First-principles data

We ran r2SCAN on AgMgSc3 (Cmcm) and found that its field gradient Vzz (Mg) is -0.54 ×10²¹ V/m², its field gradient's asymmetry (Mg) is 0.17, its quadrupole coupling size (Mg) is 2.62 MHz, its highest NQR line (Mg) is 0.781 MHz, its field gradient Vzz (Ag) is 0.23 ×10²¹ V/m² and its field gradient's asymmetry (Ag) is 0.84.

When IIrNaO6 (P312) is calculated with r2SCAN, the field gradient Vzz (Na) is -0.40 ×10²¹ V/m², the field gradient's asymmetry (Na) is 0.18, the quadrupole coupling size (Na) is 1.00 MHz, the highest NQR line (Na) is 0.504 MHz and the field gradient Vzz (I) is 11.0 ×10²¹ V/m².

When ilmenite-type ZnTiO3 (R-3) is calculated with r2SCAN, the field gradient Vzz (Zn) is 2.11 ×10²¹ V/m², the field gradient's asymmetry (Zn) is 0.00, the quadrupole coupling size (Zn) is 6.24 MHz, the highest NQR line (Zn) is 1.87 MHz, the field gradient Vzz (Ti) is 2.84 ×10²¹ V/m² and the field gradient's asymmetry (Ti) is 0.00.

We ran r2SCAN+rVV10 on BaPdScSe3 (Pnma) and found that its field gradient Vzz (Ba) is -4.33 ×10²¹ V/m², its field gradient's asymmetry (Ba) is 0.39, its quadrupole coupling size (Ba) is 24.7 MHz, its highest NQR line (Ba) is 12.6 MHz, its field gradient Vzz (Sc) is -1.35 ×10²¹ V/m² and its field gradient's asymmetry (Sc) is 0.72.

When Y3RhIr2In2Ge (Amm2) is calculated with r2SCAN, the field gradient Vzz (Rh) is -4.74 ×10²¹ V/m², the field gradient's asymmetry (Rh) is 0.80, the field gradient Vzz (In) is 3.60 ×10²¹ V/m², the field gradient's asymmetry (In) is 0.90, the quadrupole coupling size (In) is 67.3 MHz and the highest NQR line (In) is 10.4 MHz.

When Nb2PdSn (P2_1/m) is calculated with r2SCAN, the field gradient Vzz (Pd) is 4.80 ×10²¹ V/m², the field gradient's asymmetry (Pd) is 0.86, the quadrupole coupling size (Pd) is 76.6 MHz, the highest NQR line (Pd) is 20.7 MHz, the field gradient Vzz (Sn) is -13.6 ×10²¹ V/m² and the field gradient's asymmetry (Sn) is 0.52.

We ran r2SCAN on MoPt9Sc2 (P4/mmm) and found that its field gradient Vzz (Sc) is 0.21 ×10²¹ V/m², its field gradient's asymmetry (Sc) is 0.00, its quadrupole coupling size (Sc) is 1.13 MHz and its highest NQR line (Sc) is 0.242 MHz.

When BrCaMgP (R-3m) is calculated with r2SCAN+rVV10, the field gradient Vzz (Ca) is 0.30 ×10²¹ V/m², the field gradient's asymmetry (Ca) is 0.00, the quadrupole coupling size (Ca) is 0.293 MHz, the highest NQR line (Ca) is 0.063 MHz, the field gradient Vzz (Mg) is 0.34 ×10²¹ V/m² and the field gradient's asymmetry (Mg) is 0.00.

When O6SiSrTe (P-31c) is calculated with r2SCAN, the field gradient Vzz (Te) is 3.36 ×10²¹ V/m², the field gradient's asymmetry (Te) is 0.00, the field gradient Vzz (O) is 10.1 ×10²¹ V/m², the field gradient's asymmetry (O) is 0.68, the quadrupole coupling size (O) is 6.24 MHz and the highest NQR line (O) is 1.74 MHz.

We ran r2SCAN on NbFeGe (Pnma) and found that its field gradient Vzz (Nb) is -2.07 ×10²¹ V/m², its field gradient's asymmetry (Nb) is 0.21, its quadrupole coupling size (Nb) is 16.0 MHz, its highest NQR line (Nb) is 2.66 MHz, its field gradient Vzz (Fe) is -1.77 ×10²¹ V/m² and its field gradient's asymmetry (Fe) is 0.81.

When Ge4Ho4InNi2 (C2/m) is calculated with r2SCAN, the field gradient Vzz (Ni) is -2.64 ×10²¹ V/m², the field gradient's asymmetry (Ni) is 0.53, the quadrupole coupling size (Ni) is 10.4 MHz, the highest NQR line (Ni) is 5.42 MHz, the field gradient Vzz (In) is -7.89 ×10²¹ V/m² and the field gradient's asymmetry (In) is 0.49.

We ran r2SCAN on AgIn8Li2 (P4/mmm) and found that its field gradient Vzz (Li) is 0.01 ×10²¹ V/m².